{"formula": "tetragonal barium ruthenium phosphide (BaRu₂P₂)", "sg": "I4/mmm", "xc": "RPBE", "cell volume V [Å³]": 205.9, "number of atoms in the cell": 10}
{"formula": "tetragonal Ba₄RbP₃O", "sg": "I4/mcm", "xc": "r²SCAN+rVV10", "cell volume V [Å³]": 1067, "number of atoms in the cell": 36}
{"formula": "rhombohedral potassium chloride (KCl₃)", "sg": "R3̄m", "xc": "PBEsol+D3(BJ)", "cell volume V (hexagonal axes, Z = 3) [Å³]": 434.5}
{"formula": "trigonal PtTaS₂Se₂", "sg": "P3̄m1", "xc": "PBE+D3(BJ)", "cell volume V (Z = 1) [Å³]": 117.8}
{"formula": "spinel In₂CdO₄", "sg": "Fd3̄m", "xc": "MACE-MPA-0 (machine-learned potential)", "cell volume V [Å³]": 809.5, "number of atoms in the cell": 56, "volume per atom [Å³]": 14.46}
{"formula": "B1 KBr", "xc": "PET-OMAD-S (machine-learned potential)", "cell volume V [Å³]": 280.9, "number of atoms in the cell": 8}
{"formula": "HfTaN3", "sg": "R3c", "xc": "DFT-r2SCAN", "cell volume V (hexagonal axes) [Å³]": 360.6, "number of atoms in the cell": 30, "volume per atom [Å³]": 12.02}
{"formula": "cubic intermetallic Sc₂IrCu", "sg": "Fm3̄m", "xc": "DFT-PBEsol", "cell volume V [Å³]": 261.5, "number of formula units Z": 4}
{"formula": "TiAu4Al", "sg": "Cmmm", "xc": "DFT-HSE06", "cell volume V (Z = 2) [Å³]": 197.9}
{"formula": "orthorhombic yttrium lutetium tantalum oxide (YLu₂TaO₇)", "sg": "Cmcm", "xc": "DFT-PBEsol", "cell volume V (44 atoms) [Å³]": 554.2}
{"formula": "baddeleyite TiO₂", "xc": "vdW-DF-cx", "cell volume V (Z = 4) [Å³]": 115.3}
{"formula": "Tl4InTe3", "sg": "I4/mcm", "xc": "r²SCAN+rVV10", "cell volume V (Z = 4) [Å³]": 999.7, "volume per atom [Å³]": 31.24}
{"formula": "A15 SnNb₃", "sg": "Pm3̄n", "xc": "r²SCAN+rVV10", "cell volume V (Z = 2) [Å³]": 150.1}
{"formula": "tetragonal zirconium vanadium silicide (ZrVSi)", "sg": "I4/mmm", "xc": "DFT-r2SCAN", "cell volume V [Å³]": 197.5, "number of atoms in the cell": 12, "volume per atom [Å³]": 16.46}
{"formula": "trigonal tantalum vanadium titanium carbide (Ta₂VTiC₂)", "sg": "P3m1", "xc": "DFT-PBEsol", "cell volume V (Z = 1) [Å³]": 75.95}
{"formula": "tetragonal intermetallic Y₂PtZn", "sg": "P4/mmm", "xc": "r²SCAN-L", "cell volume V (4 atoms) [Å³]": 87.57}
{"formula": "monoclinic Nb₅TaS₄O₄", "sg": "Pm", "xc": "DFT-PBEsol", "cell volume V (14 atoms) [Å³]": 228.6}
{"formula": "rhombohedral SnSi₄Ge₅", "sg": "R3m", "xc": "DFT (LDA)", "cell volume V (hexagonal axes) [Å³]": 654.0, "number of formula units Z": 3}
{"formula": "orthorhombic strontium tin titanium oxide (Sr₂SnTiO₆)", "sg": "Pmm2", "xc": "DFT-PBEsol", "cell volume V [Å³]": 126.4, "number of formula units Z": 1}
{"formula": "cubic intermetallic In₃Ga", "sg": "Pm3̄m", "xc": "DFT-r2SCAN", "cell volume V [Å³]": 97.38, "number of formula units Z": 1, "volume per atom [Å³]": 24.34}
{"formula": "orthorhombic Al₃In₂PAs₄", "sg": "Imm2", "xc": "DFT-PBEsol", "cell volume V [Å³]": 486.1, "number of formula units Z": 2}
{"formula": "NiAs-type MgTe", "xc": "DFT-PBEsol", "cell volume V [Å³]": 103.1, "number of atoms in the cell": 4}
{"formula": "monoclinic InCd₃MgNaO₆", "sg": "C2", "xc": "DFT-r2SCAN", "cell volume V (24 atoms) [Å³]": 290.2, "volume per atom [Å³]": 12.09}
{"formula": "hexagonal tin germanide (SnGe)", "sg": "P6₃mc", "xc": "DFT (LDA)", "cell volume V [Å³]": 110.5, "number of formula units Z": 2, "volume per atom [Å³]": 27.62}
{"formula": "tetragonal intermetallic TmAu₂", "sg": "I4/mmm", "xc": "rev-vdW-DF2", "cell volume V (Z = 2) [Å³]": 120.1}
{"formula": "orthorhombic yttrium indium aluminum nitride (YInAlN₃)", "sg": "Imm2", "xc": "DFT-r2SCAN", "cell volume V (12 atoms) [Å³]": 143.7}
{"formula": "trigonal Ti₂Si₃C₅", "sg": "P3m1", "xc": "DFT-HSE06", "cell volume V [Å³]": 113.4, "number of atoms in the cell": 10, "volume per atom [Å³]": 11.34}
{"formula": "θ-Al₂O₃", "sg": "C2/m", "xc": "DFT-PBE", "cell volume V (Z = 4) [Å³]": 194.0, "volume per atom [Å³]": 9.699}
{"formula": "Ba2ScO3Cl", "sg": "P4/nmm", "xc": "DFT-PBEsol", "cell volume V (Z = 2) [Å³]": 254.8}
{"formula": "orthorhombic intermetallic HfZr₃Au₈", "sg": "Immm", "xc": "DFT-HSE06", "cell volume V (24 atoms) [Å³]": 445.7}
{"formula": "tetragonal Ir₅Mg₂B₂As", "sg": "P4/mbm", "xc": "DFT-r2SCAN", "cell volume V [Å³]": 261.4, "number of formula units Z": 2}
{"formula": "tetragonal cesium nitride (CsN₂)", "sg": "I4/mmm", "xc": "WC", "cell volume V [Å³]": 144.6, "number of atoms in the cell": 6, "volume per atom [Å³]": 24.09}